r2SCAN+rVV10 shifted to the HSE06 gap predicts that Y2ScIn3Se6 [C2/m] has a zero-frequency electronic refractive index of 3.00, an electronic contribution to the dielectric constant of 8.97, a refractive index at a wavelength of 589 nm of 3.60, a birefringence in the long-wavelength limit of 0.227, a 589 nm birefringence of 0.541 and a direct absorption onset at α = 1 μm⁻¹ of 2.00 eV.